Calculated properties

When a (10-14)-oriented surface of Nb2SrBa3O9 in P6_3/m, no. 176 is calculated with DFT (r2SCAN), the surface semi-local DFT electron affinity (EA) is 1.37 eV and the depth of the valence band maximum below the vacuum level in semilocal DFT is 5.63 eV.